Simulation summary

C2CoLu (Amm2) / PET-OMat-S (machine-learned potential) / unit cell volume 91.01 Å³ / number of atoms in the cell 8
CdHg4SeTe4 (R3m) / r²SCAN / cell volume (hexagonal axes, 30 atoms) 1027 Å³ / volume per atom 34.22 Å³